First-principles data

MgPbSn2Se4 [P2/m] by DFT-PBEsol -> atomic volume 25.6 A^3/atom